We ran r²SCAN on NiRuP6 in C2/m and found that its volume of the unit cell (32 atoms) is 495.7 Å³.